DFT results

r2SCAN meta-GGA gives SrPb2(PF6)F5 (P1, #1) a total spin moment of 0.00 μB/formula unit.
r2SCAN meta-GGA predicts that PdAuPb4 (P4/nbm) has a total spin moment per formula unit of 0.00 μB.
r2SCANh gives Bi3InTa4O16 (P2, #3) a net magnetic moment of 0.00 μB/formula unit.
r2SCAN meta-GGA gives Ti2PdSn (I4/mmm, #139) a net magnetic moment of 2.2 μB/formula unit.
r2SCAN meta-GGA predicts that Ba13Ta16O48 (Fm-3m, #225) has a total spin moment of 0.00 μB/formula unit.
r2SCAN meta-GGA predicts that Ru2HfGe (Fm-3m, #225) has a magnetic moment per formula unit of 0.00 μB.
GGA-PBEsol gives Y3ZnC (Cmcm, #63) a net moment per formula unit of 0.00 μB.
r2SCAN+U gives LiCoAsO4 (Pnma, #62) a magnetic moment per formula unit of 0.00 μB.
B3LYP gives Ni3(BO3)2 (Pnnm, #58) (remark: in its own antiferromagnetic order) a total spin moment of 0.00 μB per formula unit.
r2SCAN meta-GGA predicts that La2Ni3As4 (C222) has a magnetic moment of 0.00 μB/formula unit.
r2SCAN meta-GGA predicts that TiRhSn (P-62m, #189) has a total magnetic moment of 0.32 μB per formula unit.
r2SCAN meta-GGA gives YAl(BO3)2 (P63/m, #176) a magnetic moment of 0.00 μB per formula unit.